## NaLiSe [Pnma], p-type carriers
HSE06 + spin-orbit coupling results
highest power factor over relaxation time (300 K): 7.6 ×10¹⁰ W/(m K² s)
highest power factor over relaxation time (600 K): 20 ×10¹⁰ W/(m K² s)
highest power factor over relaxation time (900 K): 33 ×10¹⁰ W/(m K² s)

## Sb$_{2}$TeSe$_{2}$ [R$\bar{3}$m], n-type carriers
HSE06 + spin-orbit coupling results
highest power factor over relaxation time (with a coefficient of at least 100 microvolt per K, 300 K): 9.1 ×10¹⁰ W/(m K² s)
highest power factor over relaxation time (with a coefficient of at least 100 microvolt per K, 600 K): 22 ×10¹⁰ W/(m K² s)

## K$_{2}$B$_{12}$H$_{12}$ (dipotassium dodecahydrododecaborate) [Fm$\bar{3}$], p-type carriers
r2SCAN + spin-orbit coupling results
remark: The holes are so heavy that they may hop rather than move in bands, which the calculation assumes
highest power factor over relaxation time (300 K): 8.3 ×10¹⁰ W/(m K² s)
highest power factor over relaxation time (600 K): 11 ×10¹⁰ W/(m K² s)
highest power factor over relaxation time (900 K): 14 ×10¹⁰ W/(m K² s)

## La$_{6}$CrO$_{12}$ [R$\bar{3}$], n-type carriers
r2SCAN + spin-orbit coupling results
remark: The undoped crystal's own electrons and holes change the coefficient by 10 μV/K or more up to 10¹⁸ per cm³ at 600 K and up to 10²⁰ at 900 K, and the second set's often at heavier doping and lower temperature too. Those values, of which some even have their sign reversed, hang on the gap, and on giving electrons and holes the same relaxation time. r2SCAN usually makes a gap too narrow. HSE06 gives these bands a gap of 2.03 eV; The electrons are so heavy that they may hop rather than move in bands, which the calculation assumes
highest power factor over relaxation time (300 K): 3.7 ×10¹⁰ W/(m K² s)
highest power factor over relaxation time (600 K): 2.6 ×10¹⁰ W/(m K² s)
highest power factor over relaxation time (900 K): 1.9 ×10¹⁰ W/(m K² s)

## Zn$_{2}$NF (zinc nitride fluoride) [Pna2$_{1}$], n-type carriers
HSE06 + spin-orbit coupling results
highest power factor over relaxation time (300 K): 2.6 ×10¹⁰ W/(m K² s)
highest power factor over relaxation time (600 K): 7.2 ×10¹⁰ W/(m K² s)
highest power factor over relaxation time (900 K): 13 ×10¹⁰ W/(m K² s)

## wolframite-type magnesium molybdate [P2/c], n-type carriers
HSE06 + spin-orbit coupling results
highest power factor over relaxation time (300 K): 5.9 ×10¹⁰ W/(m K² s)
highest power factor over relaxation time (600 K): 16 ×10¹⁰ W/(m K² s)
highest power factor over relaxation time (900 K): 25 ×10¹⁰ W/(m K² s)

## Mg$_{2}$TaN$_{3}$ [C2/m], p-type carriers
HSE06 + spin-orbit coupling results
highest power factor over relaxation time (with a coefficient of at least 100 microvolt per K, 300 K): 10 ×10¹⁰ W/(m K² s)

## CuSnSeF [P4/nmm], n-type carriers
HSE06 + spin-orbit coupling results
highest power factor over relaxation time (300 K): 13 ×10¹⁰ W/(m K² s)
highest power factor over relaxation time (600 K): 45 ×10¹⁰ W/(m K² s)
highest power factor over relaxation time (900 K): 84 ×10¹⁰ W/(m K² s)

## Ag$_{6}$SiO$_{4}$(SeO$_{4}$) [I4$_{1}$/amd], p-type carriers
r2SCAN + spin-orbit coupling results
remark: The undoped crystal's own electrons and holes change the coefficient by 10 μV/K or more up to 10²⁰ per cm³ at 300 K, up to 10²⁰ at 600 K and up to 10²¹ at 900 K, and the second set's often at heavier doping and lower temperature too. Those values, of which some even have their sign reversed, hang on the gap, and on giving electrons and holes the same relaxation time. r2SCAN can close a real gap. HSE06 gives these bands a gap of 0.81 eV
highest power factor over relaxation time (300 K): 4.1 ×10¹⁰ W/(m K² s)
highest power factor over relaxation time (600 K): 6.4 ×10¹⁰ W/(m K² s)
highest power factor over relaxation time (900 K): 4.7 ×10¹⁰ W/(m K² s)

## KSeO$_{2}$F (potassium fluoroselenite) [P2$_{1}$/m], p-type carriers
r2SCAN + spin-orbit coupling results
highest power factor over relaxation time (300 K): 12 ×10¹⁰ W/(m K² s)
highest power factor over relaxation time (600 K): 22 ×10¹⁰ W/(m K² s)
highest power factor over relaxation time (900 K): 26 ×10¹⁰ W/(m K² s)

## Mg3CdSe4 [P-43m], holes
r2SCAN + spin-orbit coupling results
highest power factor over relaxation time (300 K): 11 ×10¹⁰ W/(m K² s)
highest power factor over relaxation time (600 K): 35 ×10¹⁰ W/(m K² s)
highest power factor over relaxation time (900 K): 56 ×10¹⁰ W/(m K² s)

## Bi$_{6}$TeO$_{12}$ [R$\bar{3}$], p-type carriers
HSE06 + spin-orbit coupling results
highest power factor over relaxation time (300 K): 12 ×10¹⁰ W/(m K² s)
highest power factor over relaxation time (600 K): 22 ×10¹⁰ W/(m K² s)
highest power factor over relaxation time (900 K): 26 ×10¹⁰ W/(m K² s)

## orthorhombic perovskite sodium magnesium hydride, n-type carriers
HSE06 + spin-orbit coupling results
highest power factor over relaxation time (300 K): 13 ×10¹⁰ W/(m K² s)
highest power factor over relaxation time (600 K): 44 ×10¹⁰ W/(m K² s)
highest power factor over relaxation time (900 K): 79 ×10¹⁰ W/(m K² s)

## BaIn$_{2}$Se$_{2}$S$_{2}$ [Cccm], n-type carriers
r2SCAN + spin-orbit coupling results
highest power factor over relaxation time (with a coefficient of at least 100 microvolt per K, 300 K): 9.8 ×10¹⁰ W/(m K² s)

## ordered Mg$_{0.5}$Hg$_{0.5}$Se [Cm], p-type carriers
HSE06 + spin-orbit coupling results
highest power factor over relaxation time (with a coefficient of at least 100 microvolt per K, 300 K): 7.2 ×10¹⁰ W/(m K² s)

## LaAlGe (lanthanum aluminum germanide) [I4$_{1}$md], p-type carriers
r2SCAN + spin-orbit coupling results
remark: The undoped crystal's own electrons and holes change the coefficient by 10 μV/K or more up to 10²⁰ per cm³ at 300 K, up to 10²¹ at 600 K and up to 10²¹ at 900 K, and the second set's often at heavier doping and lower temperature too. Those values, of which some even have their sign reversed, hang on the overlap, and on giving electrons and holes the same relaxation time. r2SCAN can close a real gap. HSE06 gives these bands no gap
highest power factor over relaxation time (300 K): 24 ×10¹⁰ W/(m K² s)
highest power factor over relaxation time (600 K): 41 ×10¹⁰ W/(m K² s)
highest power factor over relaxation time (900 K): 35 ×10¹⁰ W/(m K² s)

## Y3BiO6 [R-3], holes
HSE06 + spin-orbit coupling results
highest power factor over relaxation time (300 K): 14 ×10¹⁰ W/(m K² s)
highest power factor over relaxation time (600 K): 17 ×10¹⁰ W/(m K² s)
highest power factor over relaxation time (900 K): 15 ×10¹⁰ W/(m K² s)

## Cu2CdGeSe2S2 [C2], holes
HSE06 + spin-orbit coupling results
highest power factor over relaxation time (300 K): 13 ×10¹⁰ W/(m K² s)
highest power factor over relaxation time (600 K): 41 ×10¹⁰ W/(m K² s)
highest power factor over relaxation time (900 K): 71 ×10¹⁰ W/(m K² s)

## Ag2VO2(PO4) [C2/m], electrons
r2SCAN + spin-orbit coupling results
remark: The electrons are so heavy that they may hop rather than move in bands, which the calculation assumes
highest power factor over relaxation time (300 K): 13 ×10¹⁰ W/(m K² s)
highest power factor over relaxation time (600 K): 19 ×10¹⁰ W/(m K² s)
highest power factor over relaxation time (900 K): 20 ×10¹⁰ W/(m K² s)

## BaSrMgP$_{2}$ [Cmc2$_{1}$], p-type carriers
r2SCAN + spin-orbit coupling results
highest power factor over relaxation time (with a coefficient of at least 100 microvolt per K, 300 K): 4.6 ×10¹⁰ W/(m K² s)

## Mo3Al8 [C2/m], electrons
r2SCAN + spin-orbit coupling results
remark: The undoped crystal's own electrons and holes change the coefficient by 10 μV/K or more up to 10²⁰ per cm³ at 300 K, up to 10²⁰ at 600 K and up to 10²⁰ at 900 K, and the second set's often at heavier doping and lower temperature too. Those values hang on the overlap, and on giving electrons and holes the same relaxation time. HSE06 gives these bands a gap of 0.18 eV
highest power factor over relaxation time (300 K): 3.2 ×10¹⁰ W/(m K² s)
highest power factor over relaxation time (600 K): 9.7 ×10¹⁰ W/(m K² s)
highest power factor over relaxation time (900 K): 16 ×10¹⁰ W/(m K² s)

## ScV3O9 [C2/c], holes
r2SCAN + spin-orbit coupling results
remark: The holes are so heavy that they may hop rather than move in bands, which the calculation assumes
highest power factor over relaxation time (300 K): 7.5 ×10¹⁰ W/(m K² s)
highest power factor over relaxation time (600 K): 9.3 ×10¹⁰ W/(m K² s)
highest power factor over relaxation time (900 K): 9.9 ×10¹⁰ W/(m K² s)

## Mg6CdZnO8 [P4/mmm], electrons
r2SCAN + spin-orbit coupling results
highest power factor over relaxation time (300 K): 2.3 ×10¹⁰ W/(m K² s)
highest power factor over relaxation time (600 K): 6.3 ×10¹⁰ W/(m K² s)
highest power factor over relaxation time (900 K): 11 ×10¹⁰ W/(m K² s)

## ordered BaHf$_{0.5}$Zr$_{0.5}$S$_{3}$ [Fm$\bar{3}$m], n-type carriers
r2SCAN + spin-orbit coupling results
remark: The undoped crystal's own electrons and holes change the coefficient by 10 μV/K or more up to 10¹⁸ per cm³ at 900 K, and the second set's often at heavier doping and lower temperature too. Those values hang on the gap, and on giving electrons and holes the same relaxation time. r2SCAN usually makes a gap too narrow. HSE06 gives these bands a gap of 1.25 eV
highest power factor over relaxation time (with a coefficient of at least 100 microvolt per K, 300 K): 14 ×10¹⁰ W/(m K² s)

## half-Heusler ScNiBi, n-type carriers
HSE06 + spin-orbit coupling results
highest power factor over relaxation time (300 K): 19 ×10¹⁰ W/(m K² s)
highest power factor over relaxation time (600 K): 48 ×10¹⁰ W/(m K² s)
highest power factor over relaxation time (900 K): 81 ×10¹⁰ W/(m K² s)

## Cd2ZnSe2S [Cmc21], holes
r2SCAN + spin-orbit coupling results
highest power factor over relaxation time (with a coefficient of at least 100 microvolt per K, 600 K): 19 ×10¹⁰ W/(m K² s)

## γ-TeO2 [P212121], holes
r2SCAN + spin-orbit coupling results
highest power factor over relaxation time (300 K): 12 ×10¹⁰ W/(m K² s)
highest power factor over relaxation time (600 K): 25 ×10¹⁰ W/(m K² s)
highest power factor over relaxation time (900 K): 32 ×10¹⁰ W/(m K² s)

## MgHgZn2S4 [I-42m], electrons
r2SCAN + spin-orbit coupling results
highest power factor over relaxation time (300 K): 1.8 ×10¹⁰ W/(m K² s)
highest power factor over relaxation time (600 K): 5.0 ×10¹⁰ W/(m K² s)
highest power factor over relaxation time (900 K): 8.8 ×10¹⁰ W/(m K² s)

## La$_{6}$MgSn$_{2}$S$_{14}$ [P3], p-type carriers
HSE06 + spin-orbit coupling results
highest power factor over relaxation time (300 K): 3.9 ×10¹⁰ W/(m K² s)
highest power factor over relaxation time (600 K): 11 ×10¹⁰ W/(m K² s)
highest power factor over relaxation time (900 K): 16 ×10¹⁰ W/(m K² s)

## WSe$_{2}$ (tungsten(IV) selenide) [P$\bar{6}$m2], p-type carriers
r2SCAN + spin-orbit coupling results
remark: The undoped crystal's own electrons and holes change the coefficient by 10 μV/K or more up to 10¹⁸ per cm³ at 900 K, and the second set's often at heavier doping and lower temperature too. Those values hang on the gap, and on giving electrons and holes the same relaxation time. r2SCAN usually makes a gap too narrow. HSE06 gives these bands a gap of 1.42 eV
highest power factor over relaxation time (300 K): 9.6 ×10¹⁰ W/(m K² s)
highest power factor over relaxation time (600 K): 24 ×10¹⁰ W/(m K² s)
highest power factor over relaxation time (900 K): 38 ×10¹⁰ W/(m K² s)

## CuInTeS [Cc], holes
r2SCAN + spin-orbit coupling results
remark: The undoped crystal's own electrons and holes change the coefficient by 10 μV/K or more up to 10¹⁸ per cm³ at 600 K and up to 10¹⁹ at 900 K, and the second set's often at heavier doping and lower temperature too. Those values, of which some even have their sign reversed, hang on the gap, and on giving electrons and holes the same relaxation time. r2SCAN usually makes a gap too narrow. HSE06 gives these bands a gap of 1.00 eV
highest power factor over relaxation time (with a coefficient of at least 100 microvolt per K, 300 K): 9.4 ×10¹⁰ W/(m K² s)

## Al$_{2}$SeO$_{6}$ [Pnnm], p-type carriers
HSE06 + spin-orbit coupling results
highest power factor over relaxation time (300 K): 6.4 ×10¹⁰ W/(m K² s)
highest power factor over relaxation time (600 K): 16 ×10¹⁰ W/(m K² s)
highest power factor over relaxation time (900 K): 24 ×10¹⁰ W/(m K² s)